DFT results

compound	symmetry	case	theory	remark	result	measured
zinc-blende TeZn	-	[001]–[110] shear strain: +4.5%	DFT-HSE06	-	computed band gap 2.07 eV	unstrained TeZn (F-43m): band gap 2.26 eV (298 K)
Ba0.5Pb0.5SnO3/PbSnO3 on Ba0.5Pb0.5SnO3(001)	-	-	a dielectric-dependent hybrid + SOC	this method failed a lab check: barrier for electrons	band offset CBM(PbSnO3) − CBM(Ba0.5Pb0.5SnO3) 0.496 eV	-
Ir2MgZn6	R-3m, #166	-	DFT-r2SCAN	-	unscreened Drude plasma frequency ħω_p 3.70 eV; unscreened plasma energy (minimum over polarisation directions) 2.88 eV; lowest bulk plasmon energy 14.62 eV; solar absorptance of an opaque sample 48 %; VLT (10 nm film) 35 %; bandwidth of hyperbolic dispersion 0.00 eV	-
Hg5MgSe4Te2	P3m1, #156	-	DFT-PBEsol	without LO-TO splitting	highest Γ-point phonon frequency 250 cm^-1	-
NSSn	P2_1/c, #14	-	r²SCAN+rVV10	-	energy above the convex hull 65 meV per atom; E_coh per atom 4.08 eV/atom; density ρ 3.65 g/cm3; spin-orbit-corrected formation energy per atom -0.291 eV/atom	-
VIr3/3C-SiC (110)	-	-	r²SCAN with HSE06 band edges	this method failed its lab check	Ec − EF at the interface 0.65 eV; EF − Ev at the interface 1.57 eV	-
AgBrH3N	P2_1/m, #11	(010) surface, outermost layer H, subsurface AgNHBr, from the bulk band edges	r²SCAN+rVV10	-	surface electron affinity (EA) 2.84 eV	-
AgLaZn2	R3m, #160	-	rMS-RPBEl	doubtful: it includes the strain energy of another functional's geometry	formation enthalpy -0.26 eV/atom	-
HfTiN2S	I4mm	-	DFT-PBEsol	-	lowest zone-center optical phonon frequency (negative if imaginary) 59.49 cm^-1	-
La2C2N4IBr	Pm	-	DFT-r2SCAN	-	average high-frequency dielectric constant 5.017; orientationally averaged refractive index in the long-wavelength limit 2.240	-
Rb2GeCl2F4	C2/m	-	DFT-HSE06	-	computed band gap 6.18 eV	-
F4K2Mg	I4/mmm, #139	-	DFT-r2SCAN	-	electron polaron coupling constant α 4.57; electron-polaron binding energy Eb 218 meV; electron-polaron mass m_pol 1.8 m₀; Fröhlich α (holes) 13.6; ⟨ħω_LO⟩ 45 meV	-
GaNa2O4Rh	P2/m, #10	-	DFT-r2SCAN	-	E(VB) − E(VB−1) 0.43 eV	-
Al2CdCo4Mn	Pmmm, #47	at the lattice parameters of MnCo4Al2In	DFT-r2SCAN	-	mean nearest-neighbor separation 2.470 Å; average Cd-site bond length (14 nearest neighbors) 2.746 Å	-
Al2AsCuSe2	I-4m2, #119	calculated at 600 K	DFT-r2SCAN	-	lattice thermal conductivity along the a axis within a single 100 nm grain 2.9 W/(m·K); b-axis κph within one 100 nm crystallite 2.9 W/(m·K); lattice thermal conductivity along the c axis within a single 100 nm grain 1.2 W/(m·K)	-
Li3PuBr8	C2/m	-	DFT-HSE06	-	computed band gap 0.00 eV	-
Br2CeCl4Tl2	C2/m, #12	-	r²SCAN+rVV10	-	mean Bader charge on thallium atoms 0.77 e; mean Bader charge on cerium atoms 2.13 e; mean Bader charge on bromine atoms -0.57 e; mean Bader charge on chlorine atoms -0.63 e	-
RbBeInBr4	P21/m	-	DFT-HSE06	-	computed lowest direct bandgap 4.61 eV; computed band gap with SOC 4.23 eV	-
H2Li2N2Zn	Pbcn, #60	-	DFT-r2SCAN	-	electron effective mass along the c axis 0.30 m₀; effective electron mass in the a direction 0.33 m₀; effective electron mass in the b direction 0.41 m₀	-
MAX-phase CGaTi2	-	-	DFT-r2SCAN	-	density ρ 5.41 g/cm3; energy above the convex hull of competing phases -18 meV per atom; E_coh per atom 5.81 eV/atom; density of states at the Fermi energy 0.31 per eV per atom	-
Ca3N6Nb2Ta	C2/m, #12	-	DFT-r2SCAN	-	average Bader volume of Ca 11.1 Å3; average Bader volume of Ta 10.5 Å3; average Bader volume of Nb 11.0 Å3; average Bader volume of N 13.2 Å3	-
AgN2O6	P2_1/c, #14	-	r²SCAN+rVV10	-	magnetic polarization J 0.11 T	-
La2SnSe	Cmcm	-	r²SCAN+rVV10	metallic, and in good metals electrons carry most of the heat	ratio of bulk modulus to shear modulus 1.97; longitudinal elastic wave velocity (vl) 4.10 km/s; sound velocity vT (shear mode) 2.25 km/s; mean acoustic wave velocity 2.51 km/s; Debye temperature 240 K; minimum lattice contribution to the thermal conductivity 0.49 W/(m·K)	-
B3Ca4LiN6	Im-3m, #229	-	DFT-r2SCAN	-	total (electronic + ionic) dielectric constant 13.5	-
ThAu	Cmcm	-	DFT-r2SCAN	-	principal EFG component Vzz at the Th site 10.5 ×10²¹ V/m²; size of the Th NMR quadrupolar coupling CQ 793 MHz; highest nuclear quadrupole resonance frequency of thorium 236 MHz	-
Ga5MnPd6	Cmmm, #65	-	DFT-r2SCAN	-	resistivity–mean free path product along the worst axis 10.9 ×10⁻¹⁶ Ω m²; transport spin polarisation 14 %	-
MnPt4Si3Sr2	P-4m2, #115	-	DFT-r2SCAN	-	shear modulus of elasticity 37.9 GPa; E 103 GPa; Poisson's ratio ν 0.36; density ρ 9.73 g/cm3; bulk modulus −V(∂P/∂V) 122 GPa; Ranganathan–Ostoja-Starzewski anisotropy index 1.1	-
FeSnF6·6H2O	R-3	-	r²SCAN+U+rVV10	-	net magnetization 0.15 μB per atom	-
Ca7Ge2N9Nb	P2_1/m, #11	neutral missing Ge atom, lattice site 2e, (x, y, z) = (0.54, 0.25, 0.72), at the Ge-rich chemical potential	DFT-r2SCAN	-	energy of formation 3.52 eV	-
Al2CoCu	Fm-3m, #225	-	DFT-HSE06	-	N(E) within ~0.4 eV of EF 0.392 states/eV per atom	-
Ag4O4Si	P4_2/n, #86	C dopant on an O site	r²SCAN with HSE06 band edges	-	number of unpaired electrons per defect of charge +1 1; number of unpaired electrons per defect of charge -1 1	-
O4TaV	P2_1/c, #14	(10-1) surface, outermost layer 2 O, subsurface TaV, from the bulk band edges	DFT-HSE06	-	surface electron affinity (EA) 4.86 eV	-